First-principles data

PtZn3 in Pmm2 / BEEF-vdW / electronic density of states near the Fermi level (within about 0.2 eV): 0.332 states/eV per atom / mean Fermi speed: 8.534 10⁵ m/s